Calculated properties

r2SCAN+rVV10 gives monoclinic BiScS2 in C2/c a bulk modulus B0 of 68 GPa.
DFT-r2SCAN gives orthorhombic Mg2SbO2(AsO4) in Cmcm an a-axis hole mass mh,a of 1.9 m₀, a hole eff. mass (c direction) of 4.2 m₀ and a m*h,b of 13 m₀.
r2SCAN with spin–orbit coupling predicts that free carriers (electrons) in monoclinic potassium tungstate (K2WO4) in C2/m has a maximum power factor divided by relaxation time at 300 K of 3.2 ×10¹⁰ W/(m K² s), a maximum power factor divided by relaxation time at 600 K of 8.3 ×10¹⁰ W/(m K² s) and a maximum power factor divided by relaxation time at 900 K of 13 ×10¹⁰ W/(m K² s).
AM05 gives PdCu3 in Cmcm a near-Fermi-level density of states (DOS, window half-width ≈ 0.2 eV) of 0.337 states/eV per atom.
DFT-r2SCAN gives triclinic Mo3Se2S2 in P1 a shortest Mo–S bond length of 2.40 angstrom and a shortest Mo–Se bond length of 2.52 angstrom.
DFT-r2SCAN predicts that tetragonal ScHfRuGa in P4mm has a ρλ along the worst axis of 41.6 ×10⁻¹⁶ Ω m².
r2SCAN+rVV10 predicts that Ra2Cu2ThSe5 in C2/m has a formation enthalpy of -1.63 eV per atom.
r2SCAN+U gives the (001) surface plane of monoclinic manganese(III) hydrogen pyrophosphate (MnHP2O7) in P21/c (top layer Mn, then HO4) a surface energy σ of 0.61 J/m2.
r2SCAN with spin–orbit coupling gives trigonal MgRu2O6 in P-31m a magnetocrystalline anisotropy energy per unit volume of 2.97 MJ/m³ and an E_MAE of 0.91 meV per magnetic atom.
DFT-PBEsol gives HfRuNiZn in Pmmm a softest optical mode frequency at q = 0 (negative if unstable) of 137.6 cm^-1, a λ of 0.107 and an average distance an electron travels between collisions at 300 K of 24.06 nm.
DFT-r2SCAN predicts that Ca3Al2Ge3O12 garnet has a mean atomic volume of 11.1 Å³ per atom.
DFT-r2SCAN predicts that triclinic Y2Cu(SO4)2(TeO3)2 in P-1 has a shear modulus of 35.6 GPa, a Young's modulus E of 88.9 GPa, a Poisson's coefficient ν of 0.25, a mass density of 4.65 g/cc, a bulk modulus (K) of 57.3 GPa and a universal anisotropy index (5G_V/GR + KV/KR − 6) of 0.69.